Simulation summary

r2SCAN run on Li3Pt2In3 (R3m, No. 160) finished: N(E_F) with SOC = 0.30 per eV per atom